Q: What does SOGGA11 give for Cd2CaRb2Te4 (space group C2/m, no. 12)?
A: The conventional cell volume (Z = 2) is 771.9 Å³.

Q: What does r2SCAN+rVV10 give for C7H8FNO2S (space group P2_1/c, no. 14)?
A: The conventional cell volume (Z = 4) is 784.0 Å³.

Task: estimate the SevenNet-l3i5 (machine-learned potential) result for Ge4SSeTe2 (space group P4/mmm, no. 123).
Answer: conventional cell volume 196.1 Å³, number of formula units Z 1 and volume per atom 24.51 Å³

Q: What does r2SCAN+rVV10 give for TlTa7Mo2N10 (space group P-6m2)?
A: The conventional cell volume (20 atoms) is 223.8 Å³ and the volume per atom is 11.19 Å³.

Q: What does r2SCAN meta-GGA give for Cd4TeSe3 (space group I-42m, no. 121)?
A: The conventional cell volume is 485.6 Å³ and the number of formula units Z is 2.

Q: What does PET-OMat-S (machine-learned potential) give for InZnCsCl6 (space group P312, no. 149)?
A: The conventional cell volume (9 atoms) is 297.5 Å³ and the volume per atom is 33.06 Å³.

Q: What does SevenNet-0 (machine-learned potential) give for Ca2CrO2Cl2 (space group I4/mmm) (remark: not the ground state)?
A: The conventional cell volume (Z = 2) is 243.5 Å³.

Q: What does r2SCAN+rVV10 give for CuBi5S8 (space group C2/m, no. 12)?
A: The conventional cell volume (28 atoms) is 677.3 Å³.

Q: What does SevenNet-l3i5+D3(BJ) (machine-learned potential) give for Cs2Br2Cl3F (space group P3m1, no. 156) (remark: doubtful: it relaxed to a cell whose proportions differ from the given one's by over 8%)?
A: The conventional cell volume (Z = 1) is 340.4 Å³.

Q: What does DFT (PBEsol) give for indium gallium zinc oxide (space group R3m, no. 160)?
A: The conventional cell volume (hexagonal axes, 21 atoms) is 245.9 Å³ and the volume per atom is 11.71 Å³.

Q: What does DFT (PBE) give for B2 VRu (space group Pm-3m)?
A: The conventional cell volume is 27.22 Å³ and the number of formula units Z is 1.

Task: estimate the r2SCAN meta-GGA result for cubic BaTiO3 (space group Pm-3m).
Answer: conventional cell volume 63.70 Å³ and number of formula units Z 1

Q: What does r2SCAN meta-GGA give for Rb3Ca2H4F3 (space group Immm)?
A: The conventional cell volume is 469.2 Å³ and the number of formula units Z is 2.

Task: estimate the HSEsol result for AlGaHgSeTe3 (space group P1, no. 1).
Answer: conventional cell volume (7 atoms) 209.4 Å³

Q: What does DFT (PBEsol) give for CaCl2-type calcium dibromide?
A: The conventional cell volume is 191.8 Å³ and the number of atoms in the cell is 6.

Q: What does PET-OMat-S (machine-learned potential) give for Ag2HPS4 (space group P1, no. 1)?
A: The conventional cell volume is 167.8 Å³ and the number of formula units Z is 1.

Q: What does AM05 give for Ca6BiPbN2 (space group Fm-3m)?
A: The conventional cell volume is 923.2 Å³, the number of atoms in the cell is 40 and the volume per atom is 23.08 Å³.

Q: What does r2SCAN+SOC give for InCu5 (space group R32, no. 155)?
A: The conventional cell volume (hexagonal axes) is 234.6 Å³ and the number of atoms in the cell is 18.

Q: What does PET-OMat-S (machine-learned potential) give for PtPdHf2GeSi (space group Pmm2, no. 25)?
A: The conventional cell volume is 114.5 Å³ and the number of atoms in the cell is 6.

Q: What does r2SCAN meta-GGA give for W3TiSi2 (space group C2/c, no. 15)?
A: The conventional cell volume (24 atoms) is 348.7 Å³.

Task: estimate the PBEsol+D3(BJ) result for GaAl3N4 (space group P-43m).
Answer: conventional cell volume 85.59 Å³ and number of atoms in the cell 8

Q: What does MACE-MPA-0 (machine-learned potential) give for calcium digermanide (space group Cmmm, no. 65)?
A: The conventional cell volume is 143.8 Å³ and the number of atoms in the cell is 6.

Task: estimate the r2SCAN+SOC result for ZnAuTiSi (space group Pmmm, no. 47).
Answer: conventional cell volume 60.32 Å³ and number of atoms in the cell 4

Q: What does HSE06 hybrid DFT give for BPN2 (space group Pmn2_1, no. 31)?
A: The conventional cell volume (Z = 2) is 73.04 Å³ and the volume per atom is 9.130 Å³.